Computed values

In2Al3P2Sb3 (space group R3m) by HSEsol => unit cell volume (hexagonal axes, 30 atoms) 813.7 Å³
Zn4Be3H4Te5 (space group P1) by r2SCAN+rVV10 => volume of the unit cell 319.5 Å³, number of atoms in the cell 16
TiNb2Mo (space group Fm-3m) by r2SCAN => unit cell volume (16 atoms) 272.8 Å³, volume per atom 17.05 Å³
YPtGe3 (space group I4mm) by r2SCAN => unit-cell volume 194.4 Å³, number of atoms in the cell 10, volume per atom 19.44 Å³
CaV3O8 (space group C2/m) by SevenNet-0 (machine-learned potential) => conventional cell volume 336.2 Å³, number of atoms in the cell 24
Ti2Os3P2 (space group R3m) by r2SCAN0+SOC => unit cell volume (hexagonal axes, Z = 3) 297.5 Å³
lead metastannate (space group P4/mbm) by MACE-MPA-0 (machine-learned potential) => unit cell volume (10 atoms) 139.5 Å³
CsCd2VCl8 (space group P-1) by r2SCAN+U+rVV10 => cell volume V (Z = 1) 327.0 Å³
TiWO5 (space group Amm2) by PET-OMAD-S (machine-learned potential) => unit cell volume (Z = 2) 180.5 Å³
Y3ZrO (space group Pm-3m) by AM05 => unit cell volume 108.9 Å³, number of atoms in the cell 5
Zr2Mn2InAl (space group Cmcm) by r2SCAN => unit cell volume 442.8 Å³, number of formula units Z 4
Hf4CuGa (space group I422) by MACE-MPA-0 (machine-learned potential) => volume of the conventional unit cell 230.3 Å³, number of atoms in the cell 12
Ti8Mo3Ge4C9 (space group R-3m) by PBEsol => unit cell volume (hexagonal axes, Z = 3) 841.7 Å³
Hf2Nb3N4 (space group P-3m1) by SevenNet-0 (machine-learned potential) => cell volume V (9 atoms) 110.0 Å³, volume per atom 12.22 Å³
CaIn2SnO6 (space group R3) by HISS => volume of the conventional unit cell (hexagonal axes, Z = 3) 381.8 Å³, volume per atom 12.73 Å³
Ti4N (space group Cmmm) by HISS => volume of the unit cell 142.5 Å³, number of atoms in the cell 10